DFT results

compound; space group; system; functional; remark; result; experimental value
MnFeCoNi; I-4m2; -; DFT-LDA; without LO-TO splitting; highest optical phonon frequency at Γ 307 cm^-1; -
SrCaMgAs2; Cmc2_1; -; r2SCAN meta-GGA; signs depend on the cell's orientation; "SHG coefficient d33 -10.7 pm/V; SHG coefficient d32 10.7 pm/V; SHG coefficient d31 -8.89 pm/V"; -
monoclinic BiSe2 (100)/cubic C (110); -; -; r²SCAN+rVV10; -; shortest interatomic distance across the interface 2.04 Å; -
CrFeCoSi; F-43m; -; DFT (PBEsol); -; "theoretical density 7.497 g cm⁻³; average nearest-neighbour interatomic distance 2.411 Å; a-axis lattice constant 5.568 Å; mean Fe-site bond distance (CN = 8) 2.411 Å"; -
Ag4Zn4AlGa3Te12; P1; -; HSE06 hybrid DFT; -; electron effective mass 0.12 mₑ; -
glassy Al-Hf-La-Sr-O (cation ratio Al:Hf:La:Sr = 56:23:16:5); -; -; r²SCAN+rVV10; a learned potential made the glass; "density (d) 5.435 g cm⁻³; Young's modulus 116.805 GPa; ⟨CN_cation⟩ 5.440; mean nearest-neighbour bond distance 2.079 Å; E_form -3.449 eV atom⁻¹"; -
BaSrCu2Se2F2; P4mm; self-trapped hole; r2SCAN meta-GGA; no self-trapped carrier was found; self-trapping energy 0.00 eV; -
Tl3Ca2HgF9; P-3m1; -; r2SCAN meta-GGA; -; "average Bader volume of Tl 29.8 Å^3; average Bader volume of Ca 11.1 Å^3; average Bader volume of Hg 17.1 Å^3; average Bader volume of F 15.5 Å^3"; -
Y2Fe2Al2C; C2/m; -; r2SCAN meta-GGA; -; C46 -12.1 GPa; -
K3Ag3As2; R-3m; electron transport; r²SCAN with spin–orbit coupling; -; "Seebeck coefficient S at T = 600 K and doping concentration 1e+18 cm⁻³ -501 μV/K; Seebeck coefficient S at T = 600 K and doping concentration 1e+19 cm⁻³ -308 μV/K; Seebeck coefficient S at T = 600 K and doping concentration 1e+20 cm⁻³ -159 μV/K; Seebeck coefficient S at T = 600 K and doping concentration 1e+21 cm⁻³ -73 μV/K"; -
MgZn2Se3; Cmc21; temperature: 600, bands: hse06, carriers: electrons, doping: 19; strained cells' stresses (r²SCAN+rVV10); -; P-wave modulus (AMSET input) 93 GPa; -
TmMgIn; P-62m; -; r2SCAN meta-GGA; -; "plasma frequency 2.09 eV; root-mean-square Fermi velocity 5.68 ×10⁵ m/s; bulk resistivity × electron mean free path 65.5 ×10⁻¹⁶ Ω m²; ħω_p,min 1.76 eV; largest principal value of ωp 2.63 eV; product of resistivity and electron mean free path along the most favourable axis 43.2 ×10⁻¹⁶ Ω m²"; -
glassy Ta2O5; -; Au(Ta) center, averaged over sites; r2SCAN meta-GGA; "the same calculation in HSE06 failed its lab check; a learned potential made the glass"; "(0/-) level relative to the valence band maximum 1.19 eV; (-/2-) level relative to the valence band maximum 0.96 eV; (2-/3-) level relative to the valence band maximum 2.47 eV; (3-/4-) level relative to the valence band maximum 1.97 eV; (0/2-) level relative to the valence band maximum 1.07 eV; (2-/4-) level relative to the valence band maximum 2.22 eV"; -
ErZnAsO; P4/nmm; -; r2SCAN meta-GGA; -; "theoretical density 8.01 g cm⁻³; E_hull (compound itself excluded from the hull) -15 meV per atom"; -
hexagonal ErSi2; -; -; r²SCAN+D4; -; "a-axis lattice constant 4.042 Å; c 3.878 Å"; a = 3.799, c = 4.089 Å (AlB2 type)
K2ScTiAs2O; Immm; -; r2SCAN meta-GGA; -; theoretical band-gap energy 0.00 eV; -
C; Fd-3m; Ge on C's site next to interstitial C; HSE06 hybrid DFT; -; "M_tot (q = +1) 1 μB; M_tot (q = -1) 1 μB"; -
cristobalite-like GeSe2; I-42d; hole transport; PBEsol on HSE06 bands with spin–orbit coupling; -; "charge-carrier drift mobility μ at a temperature of 300 K 61 cm²/Vs; 300 K thermoelectric weighted mobility (μW) 40 cm²/Vs; D(300 K) 1.6 cm²/s; transport lifetime τtr at 300 K 23 fs; acoustic-mode share of the electrical resistance to the nearest 5 per cent 10; 300 K effective mass for conductivity calculations 0.66 mₑ"; -
Pd15AgBi4; P4/mmm; -; r2SCAN meta-GGA; -; "electric field gradient Vzz at Ag 1.97 ×10²¹ V/m²; η of the EFG at Ag 0.00"; -
C12H12Cl4CuN2; P-1; -; PBEsol+DMFT; -; "max. long-lived d moment (PM state) 0.767 μB; max. d-shell μ_inst 0.888 μB"; -
CaNb2F12; C2; hole transport; HSE06 with spin–orbit coupling; The holes are so heavy that they may hop rather than move in bands, which the calculation assumes; "maximum power factor divided by relaxation time at 300 K 3.4 ×10¹⁰ W/(m K² s); maximum power factor divided by relaxation time at 600 K 3.9 ×10¹⁰ W/(m K² s); maximum power factor divided by relaxation time at 900 K 4.1 ×10¹⁰ W/(m K² s)"; -
La2InH2; I4/mmm; -; r²SCAN+rVV10; -; E_f -0.74 eV atom⁻¹; -
RuXeF7; P2_1/c; -; r²SCAN+rVV10; -; unsigned on-site spin magnetic moment (Ru, w/ SOC) 1.55 μB; -
Sc4Ni2PtCu; R-3m; -; r2SCAN meta-GGA; -; "C11 183 GPa; C12 87.1 GPa; C13 84.8 GPa; C33 187 GPa; C44 50.6 GPa; C14 -0.3 GPa"; -